r2SCAN+U run on Mo15CrY16O48 (P-1) finished: bulk modulus = 187 GPa
r2SCAN+rVV10 run on C3H5NO2SZn (P2_12_12_1) finished: bulk modulus = 24 GPa
r²SCAN run on CaTi2VSb4 (Fmmm) finished: bulk modulus = 65 GPa
SG4 run on Ca2SrBa3F6 (C2/m) finished: bulk modulus = 38 GPa